r2SCAN predicts that La3PdAu3 in Imm2 has a conventional cell volume (Z = 2) of 367.1 Å³ and a volume per atom of 26.22 Å³.